At the PET-OMat-S (machine-learned potential) level, CsCl-type cobalt monoaluminide shows a conventional cell volume (2 atoms) of 23.18 Å³ and a volume per atom of 11.59 Å³.
At the LDA level, Li2MgCdSb2 (space group P-4m2) shows a unit cell volume of 138.3 Å³ and a number of formula units Z of 1.
According to r2SCAN, HfOs (space group Pm-3m) has a unit cell volume of 34.14 Å³ and a number of formula units Z of 1.
According to r2SCAN, Ba2Cu3Ag14 (space group R-3m) has a conventional cell volume (hexagonal axes) of 1105 Å³, a number of atoms in the cell of 57 and a volume per atom of 19.38 Å³.